Within PBE, Mo3Si (Fm-3m, #225) is found to have a volume of the unit cell (Z = 4) of 238.4 Å³.
FeAlCrO4 (P4122) was studied in r2SCAN+U, where its unit-cell volume equals 283.1 Å³ and its number of formula units Z equals 4.
Within r2SCAN, Hf3Pd4P4 (Pm) is found to have a conventional cell volume (11 atoms) of 182.4 Å³.
TiVO4 (Cm) was studied in HSE06, where its unit cell volume (Z = 2) equals 133.9 Å³ and its volume per atom equals 11.16 Å³.
AgCuCdAlSe4 (I-4) was studied in r2SCAN+rVV10, where its unit cell volume equals 385.1 Å³, its number of atoms in the cell equals 16 and its volume per atom equals 24.07 Å³.
Within LDA, KLaO6Ti2 (Fm-3m, #225) is found to have a volume of the conventional unit cell of 457.8 Å³, a number of formula units Z of 4 and a volume per atom of 11.44 Å³.
Cl6Cs2LiMn (P42/mnm, #136) was studied in PBE, where its volume of the conventional unit cell (Z = 2) equals 564.0 Å³.
Within SCAN, chalcopyrite MgP2Si is found to have a volume of the conventional unit cell of 331.1 Å³ and a number of formula units Z of 4.